Calculated properties

## InScAl3N5 (R3m)
DFT (LDA) results
cell volume (hexagonal axes): 356.8 Å³
number of atoms in the cell: 30

## WS3 (P-421m)
DFT-PBE results
unit cell volume: 616.4 Å³
number of formula units Z: 4

## WTiO4 (Cmmm)
vdW-DF-C09 results
cell volume: 129.4 Å³
number of formula units Z: 2

## tetragonal Cr2B
DFT (r2SCAN) results
unit cell volume: 110.8 Å³
number of atoms in the cell: 12

## UAc2NaS6 (R3)
r2SCAN+rVV10 results
conventional cell volume (hexagonal axes, 30 atoms): 810.3 Å³

## Ni3RuGeSi3 (R3)
DFT (r2SCAN) results
cell volume (hexagonal axes): 285.1 Å³
number of formula units Z: 3

## OsMnCa2O6 (P21/c)
r2SCAN+U results
cell volume (Z = 2): 227.4 Å³

## SrTh2O6 (P63/mmc)
DFT (r2SCAN) results
conventional cell volume (18 atoms): 272.0 Å³

## Te2SeO7 (Pmn21)
r2SCAN+rVV10 results
volume of the unit cell (Z = 2): 301.4 Å³

## InOI (Pmmn)
optB86b-vdW results
cell volume V: 146.8 Å³
number of atoms in the cell: 6
volume per atom: 24.46 Å³

## InBN2 (P-6m2)
rev-vdW-DF2 results
unit cell volume: 60.94 Å³
number of formula units Z: 1

## PdNi3 (P63/mmc)
SevenNet-l3i5 (machine-learned potential) results
volume of the conventional unit cell (Z = 2): 96.89 Å³
volume per atom: 12.11 Å³

## Bi2LaLi (P4/nmm)
DFT-PBEsol results
volume of the unit cell (8 atoms): 217.5 Å³
volume per atom: 27.18 Å³

## Cr7AlCa8F40 (P-1)
r2SCAN+U results
cell volume: 783.4 Å³
number of formula units Z: 1

## NbTi2HfN4 (P4mm)
PET-MAD-S 1.6 (machine-learned potential) results
unit cell volume (Z = 1): 83.93 Å³

## Si2CGe (P-4m2)
PBE+D3(BJ) results
unit cell volume (4 atoms): 59.61 Å³